crystal, symmetry, case, functional, Gd IS (vs. SmPd3 source) [mm/s], Mössbauer quadrupole coupling of gadolinium [mm/s], main component Vzz of the EFG tensor at Gd [×10²¹ V/m²], (Vxx − Vyy)/Vzz at the Gd site
ZrGd2O5, Cmcm, Gd-155 Mossbauer data, r2SCAN, 0.49, 5.38, 12.2, 0.67